The C(O)-Ca(Ga) complex in beta-gallium sesquioxide was studied in hybrid DFT (HSE06) (remark: the host may rearrange around C_O–Ca_Ga(+1); the host may rearrange around C_O(+2)), where its binding energy (positive if they attract) (C_O(+2) + Ca_Ga(-1) → C_O–Ca_Ga(+1)) equals 1.08 eV.